Simulation summary

Calculations on NaBH4 [P4_2/nmc] with r2SCAN+D3 (remark: in the model cell's axes, which needn't be the real crystal's) yield an elastic stiffness constant C11 of 49.5 GPa, an elastic stiffness constant C12 of 9.2 GPa, an elastic stiffness constant C13 of 11.8 GPa, an elastic stiffness constant C33 of 55.2 GPa, an elastic stiffness constant C44 of 10.3 GPa and an elastic stiffness constant C66 of 11.5 GPa.
Calculations on Ti2AlN deposited on AlN(0001) with r2SCAN with HSE06 band edges (remark: this method failed its lab check) yield an electron Schottky barrier of 3.88 eV and a hole Schottky barrier of 1.73 eV.
Calculations on Ni12Sn3Ge [P4/mmm] with r²SCAN yield a total spin moment M_spin with spin–orbit coupling (SOC) of 0.46 μB per formula unit.
With r2SCAN+rVV10 shifted to the HSE06 gap, we obtain for C10H6Br2Cl2CuF2N2 [P2_1/c] a long-wavelength index of refraction of 1.81, a high-frequency dielectric constant of 3.26, a real part of the complex refractive index at 589 nm of 1.85, an optical birefringence (λ → ∞) of 0.257, a double refraction for 589 nm light of 0.270 and an Abbe number of 24.